formula; space group; case; theory; remark; result; experiment
La2NiGa; R3m; -; PBEsol; -; mean atomic volume 23 Å3/atom; -
thorium oxysulfide; P4/nmm; -; Slack's formula on r2SCAN's elastic constants; -; κ_L (Slack, 300 K) 11.4 W/(m·K); -
W2Mo2Te3S3Se2; Pm; -; r2SCAN+rVV10; -; ΔH_f -0.6 eV/atom; -
Ni2Ge; P63/mmc; -; WC; -; ΔH_f -0.3 eV/atom; Ni2Ge (Pnma): formation enthalpy -111 kJ/mol
Cu2GaAlSe4; I-42m; nitrogen-on-selenium substitution, in the growth that favours it most; r2SCAN with HSE06 band edges; further charges may be stable; "charge-state 0 formation energy (E_F at the VB maximum) 2.52 eV; charge-state -1 formation energy (E_F at the VB maximum) 2.90 eV"; -
MgHg2Te3 (100); Cmc2_1; HgTe termination above MgTe; r2SCAN+rVV10; -; surface energy γ 0.2 J/m²; -
La3ZnGa2; P4/mmm; -; r²SCAN; -; "(ρλ)_ab 23.37 10⁻¹⁶ Ω m²; ρλ along the c-axis 19.62 10⁻¹⁶ Ω m²; Poisson's ratio (Voigt–Reuss–Hill average) 0.284; v_L (polycrystal) 3.692 km s⁻¹; polycrystalline transverse sound velocity 2.027 km s⁻¹; Debye temperature from elastic constants 224.9 K"; -
CoRuNiGa3; I4/mmm; -; TM; doubtful: it includes the strain energy of another functional's geometry; energy of mixing ΔE_mix (reference states: Co2NiGa3 and Ru2NiGa3, both in space group P4/mmm) -4.003 meV atom⁻¹; -
CoVO3; P-1; -; r2SCAN+U; -; "elastic constant C45 2.5 GPa; elastic constant C46 -0.5 GPa; elastic constant C56 -4.8 GPa"; -
Ba2Mg3In; R-3m; -; r²SCAN; -; "optical dielectric constant (real part, 633 nm) -6.7; Im(ε) at 633 nm 14"; -
Ti3Pd5; P4/mmm; -1.2% uniaxial strain along [100]; PBEsol; -; mean atomic volume 15 Å3/atom; -
La6As5S; C2/m; -; r2SCAN+rVV10; -; DOS at E_F 0.21 per eV per atom; -